First-principles data

## GeSi3 (Cmcm, orthorhombic)
DFT-r2SCAN results
cell volume V: 331.0 Å³
number of formula units Z: 4
volume per atom: 20.69 Å³

## L12 TaCo3 (Pm-3m, cubic)
PET-MAD-S 1.6 (machine-learned potential) results
unit cell volume: 46.72 Å³
number of atoms in the cell: 4

## PdAu (Pm-3m, cubic)
DFT (LDA) results
cell volume V (Z = 1): 30.78 Å³
volume per atom: 15.39 Å³

## Be2CuInTe4 (I-42m, tetragonal)
PET-OMat-S (machine-learned potential) results
conventional cell volume: 427.8 Å³
number of atoms in the cell: 16

## Tl2HfSe3 (P21/m)
r²SCAN+rVV10 results
volume of the unit cell: 333.1 Å³
number of formula units Z: 2

## Ta2NbN3 (P3m1, trigonal)
DFT-r2SCAN results
unit-cell volume (Z = 2): 156.5 Å³
volume per atom: 13.04 Å³

## Sr2CdI6 (P-31m)
HSE06+D3 results
cell volume V (Z = 1): 398.1 Å³

## Ta3S2 (Aem2, orthorhombic)
r²SCAN+rVV10 results
unit-cell volume: 724.8 Å³
number of formula units Z: 8
volume per atom: 18.12 Å³